Simulation summary

| Crystal | Space group | Case | Method | Remark | Hole mass (harmonic mean over directions) [m_e] |
|---|---|---|---|---|---|
| C5FeO5 | C2/c, #15 | at p = 4 GPa | rVV10 | doubtful | 5.142 |